Task: estimate the r²SCAN and r²SCAN+rVV10 result for hexagonal InSSeY in P-6m2, #187.
Answer: maximum Pockels coefficient r_max 1.04 pm/V, largest product of the cubed refractive index and the Pockels coefficient 22.7 pm/V and largest n³r divided by the dielectric constant along the field 0.91 pm/V